amorphous HfO2, interstitial H, mean over sites, Fermi level at the valence band's top, against H2 molecules / DFT-HSE06 (remark: this method failed its lab check; a learned potential made the glass) / formation energy (charge +1): -3.25 eV / formation energy (charge -1): 4.21 eV
Ga2O3, neutral O vacancy (on the site with bonds of Ga 1.87, Ga 2.01, Ga 2.08, Ga 2.08 Å), β-phase, charge 0 / DFT-HSE06 (remark: this method missed its lab check) / formation energy (against half a free O2 molecule): 4.91 eV
glassy O-La-Al (20 at.% La and 20 at.% Al, balance O), O$_\text{i}$ defect, average over sites, Fermi level at the valence band maximum, referenced to the O$_{2}$ molecule / DFT-HSE06 (remark: this method failed its lab check; a learned potential made the glass) / formation energy (charge +1): -0.65 eV / formation energy (charge 0): 0.32 eV / formation energy (charge -1): 2.70 eV / formation energy (charge -2): 4.26 eV
amorphous SrTiO3, O vacancy, mean over sites, Fermi level at the valence band's top, against O2 molecules / DFT-r2SCAN (remark: the same calculation in HSE06 failed its lab check; a learned potential made the glass) / formation energy (charge +2): -0.74 eV / formation energy (charge +1): 2.26 eV / formation energy (charge 0): 5.52 eV
glassy O-Ti (33.3 at.% Ti, balance O), Y$_\text{Ti}$ defect, site average, Fermi energy at the valence band edge, μ_Y from hcp Y, μ_Ti from ω-Ti / DFT-r2SCAN (remark: the same calculation in HSE06 failed its lab check; a learned potential made the glass) / formation energy (charge 0): 1.20 eV / formation energy (charge -1): 1.65 eV
amorphous ZrSiO4, interstitial H, mean over sites, Fermi level at the valence band's top, against H2 molecules / DFT-r2SCAN (remark: the same calculation in HSE06 failed its lab check; a learned potential made the glass) / formation energy (charge +1): -2.72 eV / formation energy (charge 0): 1.12 eV / formation energy (charge -1): 4.00 eV
glassy O-Zr (33.3 at.% Zr, balance O), Hf$_\text{Zr}$ defect, site average, Fermi energy at the valence band edge, μ_Hf from hcp Hf, μ_Zr from ω-Zr / DFT-r2SCAN (remark: the same calculation in HSE06 failed its lab check; a learned potential made the glass) / formation energy (charge +1): -0.44 eV / formation energy (charge 0): -0.19 eV / formation energy (charge -1): 3.62 eV
glassy O-La-Hf (18.2 at.% La and 18.2 at.% Hf, balance O), F$_\text{O}$ defect, site-averaged, E$_{F}$ − E$_{VBM}$ = 0, reservoirs: F$_{2}$ molecules and O$_{2}$ molecules / DFT-HSE06 (remark: this method failed its lab check; a learned potential made the glass; the carrier often lies away from the defect) / formation energy (charge 0): 0.67 eV / formation energy (charge -1): 5.21 eV
amorphous In2O3, interstitial Na, mean over sites, Fermi level at the valence band's top, against bcc Na / DFT-r2SCAN (remark: the same calculation in HSE06 failed its lab check; a learned potential made the glass) / formation energy (charge +1): -2.51 eV
glassy O-Al-Si (25 at.% Al and 12.5 at.% Si, balance O), La$_\text{Al}$ defect, mean over sites, Fermi level at the valence band's top, against double hcp La and fcc Al / DFT-r2SCAN (remark: the same calculation in HSE06 failed its lab check; a learned potential made the glass) / formation energy (charge +1): -0.63 eV / formation energy (charge 0): -0.77 eV / formation energy (charge -1): 3.72 eV
glassy O-Te (33.3 at.% Te, balance O), Cu$_\text{i}$ defect, averaged over sites, Fermi level at the valence band maximum, referenced to fcc Cu / DFT-r2SCAN (remark: the same calculation in HSE06 failed its lab check; a learned potential made the glass) / formation energy (charge +3): -2.63 eV / formation energy (charge +2): -2.14 eV / formation energy (charge +1): -1.06 eV / formation energy (charge 0): 1.23 eV / formation energy (charge -1): 2.79 eV
glassy O-Sc (40 at.% Sc, balance O), Yb$_\text{Sc}$ defect, E$_{F}$ = E$_{VBM}$, μ_Yb = E(fcc Yb), μ_Sc = E(hcp Sc), energies per atom, average over sites / DFT-r2SCAN (remark: the same calculation in HSE06 failed its lab check; a learned potential made the glass) / formation energy (charge +1): 1.07 eV / formation energy (charge 0): 1.20 eV / formation energy (charge -1): 4.28 eV
amorphous Zr2Al2O7, Si on O's site, mean over sites, Fermi level at the valence band's top, against Si and O2 molecules / DFT-r2SCAN (remark: the same calculation in HSE06 failed its lab check; a learned potential made the glass) / formation energy (charge +2): 2.07 eV / formation energy (charge +1): 5.39 eV / formation energy (charge 0): 8.38 eV / formation energy (charge -1): 12.09 eV / formation energy (charge -2): 15.67 eV
glassy O-Ta (28.6 at.% Ta, balance O), Au$_\text{i}$ defect, averaged over sites, Fermi level at the valence band maximum, referenced to fcc Au / DFT-r2SCAN (remark: the same calculation in HSE06 failed its lab check; a learned potential made the glass) / formation energy (charge +3): -2.35 eV / formation energy (charge +2): -1.20 eV / formation energy (charge +1): -0.48 eV / formation energy (charge 0): 2.79 eV / formation energy (charge -1): 5.02 eV
glassy O-W (25 at.% W, balance O), Cl$_\text{i}$ defect, average over sites, Fermi level at the valence band maximum, referenced to the Cl$_{2}$ molecule / DFT-HSE06 (remark: this method failed its lab check; a learned potential made the glass) / formation energy (charge +1): -1.69 eV / formation energy (charge 0): 1.02 eV / formation energy (charge -1): 2.38 eV
glassy O-Ge (33.3 at.% Ge, balance O), As$_\text{Ge}$ defect, average over sites, Fermi level at the valence band maximum, elemental references black arsenic and germanium / DFT-r2SCAN (remark: the same calculation in HSE06 failed its lab check; a learned potential made the glass) / formation energy (charge +1): -0.24 eV / formation energy (charge 0): 2.69 eV / formation energy (charge -1): 4.82 eV
rock-salt lithium chloride, one cation vacancy plus one anion vacancy / DFT-HSE06 / formation energy (far apart and fully charged): 1.25 eV
glassy O-In-Ga-Zn (14.3 at.% In, 14.3 at.% Ga and 14.3 at.% Zn, balance O), Al$_\text{i}$ defect, averaged over sites, Fermi level at the valence band maximum, referenced to fcc Al / DFT-r2SCAN (remark: the same calculation in HSE06 failed its lab check; a learned potential made the glass; only 1 of 6 sites gave a value) / formation energy (charge +2): -5.11 eV / formation energy (charge +1): -3.92 eV
glassy O-La (40 at.% La, balance O), Cr$_\text{La}$ defect, site average, Fermi energy at the valence-band edge, relative to body-centred cubic chromium and double-hcp lanthanum / DFT-r2SCAN (remark: the same calculation in HSE06 failed its lab check; a learned potential made the glass) / formation energy (charge +3): 0.27 eV / formation energy (charge +2): 0.82 eV / formation energy (charge +1): 1.92 eV / formation energy (charge 0): 3.83 eV / formation energy (charge -1): 6.46 eV
glassy O-Y (40 at.% Y, balance O), Ga$_\text{Y}$ defect, ⟨E$_{f}$⟩ over sites, E$_{F}$ − E$_{VBM}$ = 0 eV, elemental reservoirs: α phase of Ga, hcp Y metal / DFT-r2SCAN (remark: the same calculation in HSE06 failed its lab check; a learned potential made the glass) / formation energy (charge +1): 4.31 eV / formation energy (charge 0): 4.58 eV / formation energy (charge -1): 8.08 eV / formation energy (charge -2): 10.78 eV
glassy O-Al (40 at.% Al, balance O), C$_\text{Al}$ defect, averaged over sites, E$_{F}$ = E$_{VBM}$, μ$_{C}$ from graphite, μ_Al from fcc Al / DFT-r2SCAN (remark: the same calculation in HSE06 failed its lab check; a learned potential made the glass) / formation energy (charge +1): 5.05 eV / formation energy (charge 0): 8.08 eV / formation energy (charge -1): 10.41 eV
rock-salt potassium hydride, one cation vacancy plus one anion vacancy / RPA+ on r2SCAN's orbitals / formation energy (far apart and fully charged): 1.97 eV